DFT results

Within r²SCAN+U shifted to the HSE06 gap, U2NpO6 in P-3m1 is found to have a long-wavelength refractive index of 2.36, an ion-clamped dielectric constant of 5.57, an optical constant n at 589 nm of 2.83, a zero-frequency electronic birefringence Δn(0) of 0.033, a Δn(589 nm) of 0.432 and a photon energy hν at the 1 per micron onset of direct absorption of 1.75 eV.

Al1 Si1 Ta6 in Pm3̄, no. 200 was studied in DFT (r2SCAN), where its main component Vzz of the EFG tensor at Ta equals 17.8 ×10²¹ V/m², its asymmetry parameter of the electric field gradient at Ta equals 0.52, its Ta NQCC (absolute value) equals 1364 MHz, its maximum tantalum nuclear quadrupole resonance (NQR) frequency equals 284 MHz, its main component Vzz of the EFG tensor at Al equals 0.00 ×10²¹ V/m² and its main component Vzz of the EFG tensor at Si equals 0.00 ×10²¹ V/m².

In2 O9 Sc4 in P3̄c1, no. 165 was studied in r²SCAN+rVV10, where its heat of formation equals -3.2 eV per atom.

the β-In₀.₅Ga₁.₅O₃/β-AlIn₀.₅Ga₀.₅O₃ heterojunction (substrate: β-In₀.₅Ga₁.₅O₃(001)) was studied in a dielectric-dependent hybrid with spin–orbit coupling, where its conduction band offset (β-AlIn₀.₅Ga₀.₅O₃ relative to β-In₀.₅Ga₁.₅O₃) equals 0.373 eV, its calculated band gap of β-In₀.₅Ga₁.₅O₃ equals 4.404 eV and its calculated band gap of β-AlIn₀.₅Ga₀.₅O₃ equals 4.989 eV.

amorphous SiO₂-GeO₂ (molar ratio 92:8) was studied in r²SCAN+rVV10 (remark: a learned potential made the glass; the cells have voids), where its constant-volume specific heat (harmonic approximation, 500 K) equals 0.922 J/g·K and its constant-volume specific heat (harmonic approximation, 600 K) equals 0.984 J/g·K.

Within DFT (r2SCAN), χ-WCo₃ (ε_biax = -3% in the (0001) plane, all other strains zero) is found to have a wavenumber of the lowest-lying optical phonon at the Brillouin zone centre (negative if imaginary) of 115.0 cm^-1.

Within DFT (LDA), C3 Si2 Zr1 in Imm2, no. 44 is found to have a hole effective mass (harmonic mean over directions) of 0.795 m_e.

Within MACE-MPA-0 (machine-learned potential), Mo1 Ta2 V1 in Fm3̄m, no. 225 is found to have a G_Hill of 52.46 GPa, a Young's modulus (Voigt–Reuss–Hill average) of 145.9 GPa, a C11 of 354.7 GPa, a C12 of 154.5 GPa, a C44 of 33.00 GPa and a Poisson's ratio (Voigt–Reuss–Hill average) of 0.390.